Bi<sub>2</sub>TeO<sub>6</sub> [Cmce], Sn dopant on a Te site
functional: r2SCAN, against HSE06's band edges
depth of the defect's deepest level from the nearer band edge: 0.70 eV

K6HgSe4 [P63mc], As on Se's site
functional: r2SCAN+rVV10, against HSE06's band edges
depth of the defect's deepest level from the nearer band edge: 0.91 eV
donor ionization energy: 1.43 eV
dopant acceptor ionisation energy from the valence-band edge: 1.35 eV

Ag<sub>2</sub>CuPSe<sub>4</sub> [I-4], interstitial Al
functional: r2SCAN, against HSE06's band edges
depth of the defect's deepest level from the nearer band edge: 0.62 eV